Calculated properties

MACE-MPA-0 (machine-learned potential) predicts that Rh$_2$CrGe (I4/mmm, #139) has a unit-cell volume of 110.6 Å³ and a number of formula units Z of 2.
r2SCAN predicts that AlGaZnZr (Pmmm, #47) has a unit-cell volume of 66.24 Å³ and a number of formula units Z of 1.
PBEsol predicts that MoW$_2$Ta$_2$ (R-3m, #166) has a unit-cell volume (hexagonal axes, Z = 3) of 243.8 Å³.
PBE predicts that WYC$_2$ (P6$_3$/mmc, #194) has a unit-cell volume of 103.9 Å³ and a number of formula units Z of 2.
PET-OMat-S (machine-learned potential) gives stishovite-type beryllium difluoride a unit-cell volume (6 atoms) of 47.57 Å³ and a volume per atom of 7.929 Å³.
HSE06 gives TaZr$_3$C$_4$ (Cmmm, #65) a unit-cell volume (Z = 2) of 197.4 Å³.
PBE gives TiMo2 (P-3m1) a unit-cell volume (Z = 1) of 47.83 Å³.
PBE gives Al$_3$Ge$_2$ (P4/mbm, #127) (remark: doubtful: it relaxed to a cell whose proportions differ from the given one's by over 8%) a unit-cell volume (10 atoms) of 183.5 Å³.
PET-OMAD-S (machine-learned potential) predicts that AlRhRuTi (F-43m, #216) has a unit-cell volume (16 atoms) of 217.9 Å³.
r2SCAN gives Ba4Co4SiGe3 (I4mm) a unit-cell volume of 646.9 Å³ and a number of atoms in the cell of 24.
Stillinger-Weber (force field) gives Hg$_4$Se$_3$Te (Pmm2, #25) a unit-cell volume of 235.6 Å³, a number of formula units Z of 1 and a volume per atom of 29.46 Å³.
r2SCAN predicts that PdCoYSi$_2$ (I-4m2, #119) has a unit-cell volume (Z = 2) of 159.8 Å³.
r2SCAN predicts that Pt$_2$PdSr$_6$ (P-31m, #162) has a unit-cell volume (9 atoms) of 340.4 Å³.
optB86b-vdW gives Mn$_4$CN (I-4m2, #119) a unit-cell volume of 122.2 Å³ and a number of formula units Z of 2.
HSE06 predicts that AuCoSr$_4$ (P4/mmm, #123) (remark: doubtful) has a unit-cell volume of 239.1 Å³ and a number of atoms in the cell of 6.
HSE06 gives In$_6$CoMn$_5$ (Immm, #71) (remark: doubtful) a unit-cell volume (24 atoms) of 527.4 Å³ and a volume per atom of 21.97 Å³.